Simulation summary

| compound | space group | case | measured | functional | remark | result |
|---|---|---|---|---|---|---|
| Ta4SnC2Se | P-6m2 | +3% uniaxial deformation along [1-100] | - | GGA-PBEsol | - | density of states within about 0.2 eV of the Fermi level 0.392 states/eV per atom; uniaxial stress, positive in tension 5.001 GPa |
| MgCdSe2 | P3m1 | - | - | r2SCAN and r2SCAN+rVV10 | - | largest Pockels coefficient 2.21 pm/V; largest n3r 25.8 pm/V; largest n3r over the permittivity along the field 3.28 pm/V |
| C17H19NO2 | P21 | - | - | r2SCAN+rVV10 | - | bulk over shear modulus 2.06; longitudinal sound speed 3.78 km/s; transverse sound speed 2.05 km/s; mean sound speed 2.29 km/s; Debye temperature 336 K; minimum lattice thermal conductivity 1.1 W/(m K) |
| NaLuS2 | R-3m | Na vacancy | - | HSE | further charges may be stable | transition level above valence band (+1/-1) 0.27 eV; transition level below conduction band (+1/-1) 3.01 eV |
| Y8Ge3Te4S | R-3m | - | - | r2SCAN+rVV10 | - | states at Fermi level with spin-orbit coupling 0.27 per eV per atom |
| C2H2KN5O2 | P21/c | - | - | r2SCAN+rVV10 | - | electron effective mass 21.00 m_e |
| copper(III) oxide (Cu2O3) | R-3c | - | - | r2SCAN+U+rVV10 | - | calculated least direct gap 0.98 eV |
| Fr2MoOF5 | I4mm | - | - | HSE | - | calculated least direct gap 3.31 eV |
| CuPt-type InGaP2 | - | - | band gap 1.8 eV (CuPt-ordered, 298 K, spontaneously ordered sample, approximate value) | G0W0 with spin-orbit coupling | - | calculated band gap 1.61 eV |
| wurtz-stannite AgCd2GaS4 | - | - | - | r²SCAN | signs depend on the cell's orientation | electrons' part of the Pockels coefficient (r33) 1.58 pm/V; electrons' part of the Pockels coefficient (r23) -0.79 pm/V; electrons' part of the Pockels coefficient (r13) -0.78 pm/V; electrons' part of the Pockels coefficient (r42) -0.77 pm/V; electrons' part of the Pockels coefficient (r51) -0.77 pm/V |
| Y2ZnGa2 | P4/mbm | - | - | r²SCAN | - | states at the Fermi level 0.42 per eV per atom |
| Mn2FePtNi4Pd4 | P1 | - | - | r²SCAN | - | density 10.69 g/cm³; mean distance to the nearest neighbour 2.580 Å; lattice constant a 5.314 Å; lattice constant b 5.332 Å; lattice constant c 6.458 Å; mean distance from Ni to its 12 nearest neighbours 2.641 Å |
| Ni2TaGa | P63/mmc | - | - | r²SCAN | - | reflectance (450 nm) 53 %; reflectance (550 nm) 55 %; reflectance (633 nm) 47 %; reflectance (650 nm) 45 % |
| Nb8Ir | Fmmm | - | - | r²SCAN | - | plasma frequency 5.53 eV; rms Fermi velocity 4.94 ×10⁵ m/s; resistivity times mean free path 9.00 ×10⁻¹⁶ Ω m²; lowest plasma frequency 5.51 eV; highest plasma frequency 5.54 eV; resistivity times mean free path along best axis 8.77 ×10⁻¹⁶ Ω m² |
| CsMn2GeI8 | C2/m | - | - | r2SCAN+U+rVV10 | - | states at the Fermi level per eV per atom of its element (Mn 3d) 0.026; states at the Fermi level per eV per atom of its element (Ge 4s) 0.24; states at the Fermi level per eV per atom of its element (Ge 4p) 0.003; states at the Fermi level per eV per atom of its element (I 5p) 0.17 |
| Mg4InSn4 | I4/m | - | - | r²SCAN | - | reflectance (450 nm) 81 %; reflectance (550 nm) 81 %; reflectance (633 nm) 83 %; reflectance (650 nm) 84 % |